First-principles data

Within r2SCAN+U, Cd2Mn3O8 in C2/m (at 600 K) is found to have a 100 × F_cubic/F_harmonic at classical thermal displacements of 20, a Γ_4ph as a percentage of Γ_total for heat-carrying phonons of 10 and a wave-like tunneling share of κL in percent of 9.